First-principles data

| crystal | space group | functional | CIELAB lightness L* | redness (a*) | b* coordinate in CIELAB colour space | chroma in the CIE L*a*b* colour space |
|---|---|---|---|---|---|---|
| GaRuCoNb | #216 | r2SCAN meta-GGA | 76 | -2 | -5 | 5 |